Calculated properties

| Compound | Symmetry | Method | Minimum distance from S to its nearest neighbors [Å] | Longest S bond length in the first coordination shell [Å] |
|---|---|---|---|---|
| In3AlS6 | Cm | HSE06+D3 | 2.171 | 2.983 |